Ca3ZnO4 (P4/mmm), (112) surface, ending in CaO over CaZnO2
functional: r2SCAN meta-GGA
filled surface states above valence top: 0.35 eV
tensile surface stress averaged over directions: 0.2 N/m

ZrV2N (P4/nmm)
functional: PET-OMat-S (machine-learned potential)
shear modulus (Hill average): 75.01 GPa
Young's modulus (Hill average): 199.1 GPa
elastic constant C11: 313.7 GPa
elastic constant C12: 152.4 GPa
elastic constant C13: 121.9 GPa
elastic constant C33: 307.1 GPa